First-principles data

NaBi₂TaO₆ (R3) (R3 order with 29% unlike pairs) was studied in r2SCAN, where its E_rel (reference: R3 ordering, 100% unlike pairs) equals 40.42 meV atom⁻¹.